| Crystal | Space group | Method | Re(ε) at 633 nm | Optical dielectric constant (imaginary part, 633 nm) |
|---|---|---|---|---|
| Y5In2Ga2 | Cmce | r2SCAN meta-GGA | -3.7 | 13 |